cubic potassium bismuthate in #201
functional: r2SCAN
electrons per atom (filled shells, K 3p): 6.0
band centre from the valence band top (filled shells, K 3p): -11.45 eV
electrons per atom (filled shells, Bi 6s): 1.0
band centre from the valence band top (filled shells, Bi 6s): -8.37 eV
electrons per atom (filled shells, Bi 6p): 1.1
band centre from the valence band top (filled shells, Bi 6p): -3.44 eV

triclinic Mo2MnKO8 in #2
functional: r²SCAN+U
electrons per atom (filled shells, K 3p): 6.0
band centre from the valence band top (filled shells, K 3p): -11.55 eV
electrons per atom (filled shells, Mn 3d): 4.8
band centre from the valence band top (filled shells, Mn 3d): -3.52 eV
electrons per atom (filled shells, Mo 4d): 3.4
band centre from the valence band top (filled shells, Mo 4d): -4.37 eV

monoclinic Ho(CH3ON)2(HCO2)3 in #5
functional: r2SCAN
electrons per atom (filled shells, N 2p): 4.1
band centre from the valence band top (filled shells, N 2p): -5.19 eV
electrons per atom (filled shells, H 1s): 0.7
band centre from the valence band top (filled shells, H 1s): -5.99 eV
electrons per atom (filled shells, Ho 5d): 1.2
band centre from the valence band top (filled shells, Ho 5d): -3.96 eV

C6H7BrO4 in P21
functional: r²SCAN+rVV10
electrons per atom (filled shells, Br 4p): 5.1
band centre from the valence band top (filled shells, Br 4p): -1.03 eV

orthorhombic Cu4Mg4La3 in #71
functional: r2SCAN
electrons per atom (filled shells, La 5d): 2.7
band centre from the Fermi level (filled shells, La 5d): -1.80 eV
electrons per atom (filled shells, La 4f): 0.2
band centre from the Fermi level (filled shells, La 4f): -1.35 eV
electrons per atom (filled shells, Cu 3d): 9.7
band centre from the Fermi level (filled shells, Cu 3d): -3.17 eV

triclinic MgV4O20P4 in #2
functional: r²SCAN+U
electrons per atom (filled shells, V 3d): 2.9
band centre from the valence band top (filled shells, V 3d): -4.52 eV
electrons per atom (filled shells, P 3p): 1.0
band centre from the valence band top (filled shells, P 3p): -6.63 eV
electrons per atom (filled shells, O 2p): 4.9
band centre from the valence band top (filled shells, O 2p): -4.18 eV

orthorhombic RuCr5V6 in #71
functional: r2SCAN
electrons per atom (filled shells, V 3d): 3.9
band centre from the Fermi level (filled shells, V 3d): -1.70 eV
electrons per atom (filled shells, Cr 3d): 5.2
band centre from the Fermi level (filled shells, Cr 3d): -1.65 eV
electrons per atom (filled shells, Ru 4d): 7.3
band centre from the Fermi level (filled shells, Ru 4d): -3.16 eV

monoclinic Ti3Te4 in #12
functional: r2SCAN
electrons per atom (filled shells, Ti 3d): 2.9
band centre from the Fermi level (filled shells, Ti 3d): -1.99 eV
electrons per atom (filled shells, Te 5s): 1.8
band centre from the Fermi level (filled shells, Te 5s): -11.82 eV
electrons per atom (filled shells, Te 5p): 4.5
band centre from the Fermi level (filled shells, Te 5p): -3.48 eV

InNaGe2O6 pyroxene
functional: r2SCAN
electrons per atom (filled shells, In 5s): 0.5
band centre from the valence band top (filled shells, In 5s): -5.09 eV
electrons per atom (filled shells, In 5p): 0.7
band centre from the valence band top (filled shells, In 5p): -3.38 eV
electrons per atom (filled shells, Ge 4s): 0.6
band centre from the valence band top (filled shells, Ge 4s): -7.18 eV

orthorhombic arsenic monoselenide in #51
functional: r²SCAN+rVV10
electrons per atom (filled shells, As 4s): 1.8
band centre from the Fermi level (filled shells, As 4s): -11.20 eV
electrons per atom (filled shells, As 4p): 3.0
electrons per atom (filled shells, Se 4p): 4.3
band centre from the Fermi level (filled shells, Se 4p): -3.50 eV

rhombohedral ZnCrTa in #166
functional: r2SCAN
electrons per atom (filled shells, Ta 5d): 4.2
band centre from the Fermi level (filled shells, Ta 5d): -1.98 eV
electrons per atom (filled shells, Cr 3d): 5.2
band centre from the Fermi level (filled shells, Cr 3d): -2.11 eV
electrons per atom (filled shells, Zn 3d): 9.9
band centre from the Fermi level (filled shells, Zn 3d): -7.43 eV

monoclinic C12H8CdN4O2 in #14
functional: r²SCAN+rVV10
electrons per atom (filled shells, N 2p): 3.5
band centre from the valence band top (filled shells, N 2p): -4.62 eV
electrons per atom (filled shells, H 1s): 0.7
band centre from the valence band top (filled shells, H 1s): -6.75 eV

orthorhombic Sn4ZnBa in #63
functional: r2SCAN
electrons per atom (filled shells, Sn 5p): 2.9
band centre from the Fermi level (filled shells, Sn 5p): -2.54 eV

tetragonal CoYGe3 in #107
functional: r2SCAN
electrons per atom (filled shells, Y 4d): 2.1
band centre from the Fermi level (filled shells, Y 4d): -3.32 eV
electrons per atom (filled shells, Co 3d): 8.0
band centre from the Fermi level (filled shells, Co 3d): -2.12 eV
electrons per atom (filled shells, Ge 4s): 1.4
band centre from the Fermi level (filled shells, Ge 4s): -8.88 eV

VNiRhZn in P4mm
functional: r2SCAN
electrons per atom (filled shells, V 3d): 3.9
band centre from the Fermi level (filled shells, V 3d): -2.28 eV
electrons per atom (filled shells, Ni 3d): 8.9
band centre from the Fermi level (filled shells, Ni 3d): -2.39 eV
electrons per atom (filled shells, Rh 4d): 8.4
band centre from the Fermi level (filled shells, Rh 4d): -3.15 eV

Ba2CuFe2F14 in C2/c
functional: r²SCAN+U
electrons per atom (filled shells, Ba 5p): 6.0
band centre from the valence band top (filled shells, Ba 5p): -9.56 eV
electrons per atom (filled shells, Cu 3d): 8.7
band centre from the valence band top (filled shells, Cu 3d): -5.12 eV
electrons per atom (filled shells, Fe 3d): 5.5
band centre from the valence band top (filled shells, Fe 3d): -5.74 eV

trigonal V4Si2CN in #164
functional: r2SCAN
electrons per atom (filled shells, N 2p): 4.1
band centre from the Fermi level (filled shells, N 2p): -6.60 eV

rhombohedral InBi3S6 in #160
functional: r²SCAN+rVV10
electrons per atom (filled shells, S 3p): 4.6
band centre from the valence band top (filled shells, S 3p): -2.47 eV

TbCrB4 in Pbam
functional: r2SCAN
electrons per atom (filled shells, Tb 5d): 2.1
band centre from the Fermi level (filled shells, Tb 5d): -3.98 eV
electrons per atom (filled shells, Cr 3d): 4.9
band centre from the Fermi level (filled shells, Cr 3d): -2.58 eV
electrons per atom (filled shells, B 2p): 2.5
band centre from the Fermi level (filled shells, B 2p): -4.32 eV

hexagonal Ga3Ru2NiZr3 in #189
functional: r2SCAN
electrons per atom (filled shells, Ga 4s): 1.1
band centre from the Fermi level (filled shells, Ga 4s): -6.80 eV
electrons per atom (filled shells, Ga 4p): 2.3
band centre from the Fermi level (filled shells, Ga 4p): -2.90 eV

monoclinic VMgRbCl6 in #5
functional: r²SCAN+U+rVV10
electrons per atom (filled shells, Rb 4p): 6.0
band centre from the valence band top (filled shells, Rb 4p): -9.25 eV
electrons per atom (filled shells, V 3d): 3.4
band centre from the valence band top (filled shells, V 3d): -1.79 eV
electrons per atom (filled shells, Cl 3p): 5.6
band centre from the valence band top (filled shells, Cl 3p): -2.30 eV

orthorhombic Pd4Hf3Ge2Si2 in #71
functional: r2SCAN
electrons per atom (filled shells, Ge 4p): 3.0
band centre from the Fermi level (filled shells, Ge 4p): -3.87 eV
electrons per atom (filled shells, Si 3p): 3.0
band centre from the Fermi level (filled shells, Si 3p): -4.25 eV

C16H12N8PdPtS4 in C2/m
functional: r²SCAN+rVV10
electrons per atom (filled shells, Pd 4d): 8.9
band centre from the valence band top (filled shells, Pd 4d): -3.14 eV
electrons per atom (filled shells, Pt 5d): 8.5
band centre from the valence band top (filled shells, Pt 5d): -5.05 eV
electrons per atom (filled shells, C 2p): 2.6
band centre from the valence band top (filled shells, C 2p): -6.78 eV

trigonal MoW2Se2S4 in #156
functional: r²SCAN+rVV10
electrons per atom (filled shells, S 3p): 4.3
band centre from the valence band top (filled shells, S 3p): -4.22 eV